Computed values

With r2SCAN, we obtain for SrLa12Co6 (Im-3) a number of electrons outside the atoms per formula unit of 0.54. Calculations on NbBe12 (I4/mmm) with r2SCAN yield a number of electrons outside the atoms per formula unit of 11.88. With r2SCAN+rVV10, we obtain for K6InS4 (P6_3mc) a number of electrons outside the atoms per formula unit of 0.24. Calculations on Ba5Bi3 (P6_3/mcm) with r2SCAN+rVV10 yield a number of electrons outside the atoms per formula unit of 0.29. With r2SCAN+rVV10, we obtain for CaMnC (P4/nmm) a number of electrons outside the atoms per formula unit of 0.21.